DFT results

Ba₃LaInS₆ [R3̄c], for T = 600 K
functional: r2SCAN+rVV10
lattice thermal conductivity along the a axis: 0.91 W/mK
κ_lat (b axis): 0.91 W/mK
phonon thermal conductivity parallel to c: 1.3 W/mK

BaY₂S₄ [Cmcm], for T = 600 K
functional: r2SCAN+rVV10
κ_lat: 1.6 W/mK
isotopically pure lattice thermal conductivity: 1.6 W/mK
lattice thermal conductivity including grain-boundary scattering (100 nm grains): 1.3 W/mK
phononic thermal diffusivity: 1.0 mm²/s
isochoric heat capacity per unit volume: 1.59 MJ/(m³ K)
heat-capacity-weighted anharmonic linewidth-to-frequency ratio in percent: 3.5

MgRu₂O₆ [P321], for T = 300 K
functional: r2SCAN
lattice thermal conductivity along the a axis: 17 W/mK
κ_lat (b axis): 17 W/mK
phonon thermal conductivity parallel to c: 20 W/mK

Nd₃FeO₆ [Cmc2₁], for T = 300 K
functional: r2SCAN+U
κ_lat: 4.4 W/mK
isotopically pure lattice thermal conductivity: 4.4 W/mK
lattice thermal conductivity including grain-boundary scattering (100 nm grains): 2.8 W/mK
phononic thermal diffusivity: 2.0 mm²/s
isochoric heat capacity per unit volume: 2.25 MJ/(m³ K)
heat-capacity-weighted anharmonic linewidth-to-frequency ratio in percent: 2.2

tetragonal lanthanum oxide fluoride [P4/nmm], for T = 300 K
functional: r2SCAN
κ_lat: 7.2 W/mK
isotopically pure lattice thermal conductivity: 7.2 W/mK
lattice thermal conductivity including grain-boundary scattering (100 nm grains): 5.2 W/mK
phononic thermal diffusivity: 3.2 mm²/s
isochoric heat capacity per unit volume: 2.24 MJ/(m³ K)
heat-capacity-weighted anharmonic linewidth-to-frequency ratio in percent: 2.4

BiCu₃Se₄ [Pmn2₁], for T = 300 K
functional: r2SCAN
remark: metallic, and in good metals electrons carry most of the heat; the lattice part leaves out scattering by electrons, so may be too high
lattice thermal conductivity along the a axis: 1.4 W/mK
κ_lat (b axis): 1.1 W/mK
phonon thermal conductivity parallel to c: 1.4 W/mK

YPaS4 [C2/m], at 600 K
functional: r2SCAN+rVV10
κ_lat: 3.7 W/mK
isotopically pure lattice thermal conductivity: 3.7 W/mK
lattice thermal conductivity including grain-boundary scattering (100 nm grains): 2.5 W/mK
phononic thermal diffusivity: 2.5 mm²/s
isochoric heat capacity per unit volume: 1.50 MJ/(m³ K)
heat-capacity-weighted anharmonic linewidth-to-frequency ratio in percent: 3.3

Ti₂S [Pnnm], for T = 600 K
functional: r2SCAN
remark: metallic, and in good metals electrons carry most of the heat; by PBEsol, their part is 8.7 W/(m K) at 300 K; the lattice part leaves out scattering by electrons, so may be too high
lattice thermal conductivity along the a axis: 4.1 W/mK
κ_lat (b axis): 3.9 W/mK
phonon thermal conductivity parallel to c: 8.6 W/mK

SrIn2P2 [P63/mmc], at 300 K
functional: r2SCAN+rVV10
lattice thermal conductivity along the a axis: 8.8 W/mK
κ_lat (b axis): 8.8 W/mK
phonon thermal conductivity parallel to c: 5.8 W/mK

NiTa₂Te₂O₁₀ [P1̄], for T = 600 K
functional: r2SCAN+U
lattice thermal conductivity along the a axis: 2.4 W/mK
κ_lat (b axis): 2.4 W/mK
phonon thermal conductivity parallel to c: 2.8 W/mK

ordered SrSe₀.₅S₀.₅ [R3̄m], for T = 600 K
functional: r2SCAN+rVV10
κ_lat: 3.9 W/mK
isotopically pure lattice thermal conductivity: 3.9 W/mK
lattice thermal conductivity including grain-boundary scattering (100 nm grains): 3.0 W/mK
phononic thermal diffusivity: 2.7 mm²/s
isochoric heat capacity per unit volume: 1.42 MJ/(m³ K)
heat-capacity-weighted anharmonic linewidth-to-frequency ratio in percent: 2.4

Cu₇Ag [Fm3̄m], for T = 600 K
functional: r2SCAN
remark: metallic, and in good metals electrons carry most of the heat; by r2SCAN, their part is 340 W/(m K) at 300 K; the lattice part leaves out scattering by electrons, so may be too high
κ_lat: 2.3 W/mK
isotopically pure lattice thermal conductivity: 2.3 W/mK
lattice thermal conductivity including grain-boundary scattering (100 nm grains): 2.1 W/mK
phononic thermal diffusivity: 0.68 mm²/s
isochoric heat capacity per unit volume: 3.34 MJ/(m³ K)
heat-capacity-weighted anharmonic linewidth-to-frequency ratio in percent: 5.6

CaIn₂As₂ [R3̄m], for T = 300 K
functional: r2SCAN+rVV10
κ_lat: 5.5 W/mK
isotopically pure lattice thermal conductivity: 5.6 W/mK
lattice thermal conductivity including grain-boundary scattering (100 nm grains): 3.5 W/mK
phononic thermal diffusivity: 3.7 mm²/s
isochoric heat capacity per unit volume: 1.50 MJ/(m³ K)
heat-capacity-weighted anharmonic linewidth-to-frequency ratio in percent: 1.4

K₂NaInAs₂ [Ibam], for T = 300 K
functional: r2SCAN+rVV10
lattice thermal conductivity along the a axis: 1.8 W/mK
κ_lat (b axis): 1.2 W/mK
phonon thermal conductivity parallel to c: 2.1 W/mK

KPrS₂ [R3̄m], for T = 300 K
functional: r2SCAN+rVV10
κ_lat: 4.4 W/mK
isotopically pure lattice thermal conductivity: 4.4 W/mK
lattice thermal conductivity including grain-boundary scattering (100 nm grains): 3.2 W/mK
phononic thermal diffusivity: 3.1 mm²/s
isochoric heat capacity per unit volume: 1.40 MJ/(m³ K)
heat-capacity-weighted anharmonic linewidth-to-frequency ratio in percent: 1.5

Mg₁₄CoMnO₁₆ [P4/mmm], for T = 600 K
functional: r2SCAN+U
lattice thermal conductivity along the a axis: 13 W/mK
κ_lat (b axis): 13 W/mK
phonon thermal conductivity parallel to c: 13 W/mK